Pd4BaSbAs2 [P4/mmm, tetragonal]
functional: DFT-r2SCAN
remark: metallic, and in good metals electrons carry most of the heat
minimum lattice thermal conductivity: 0.54 W/(m K)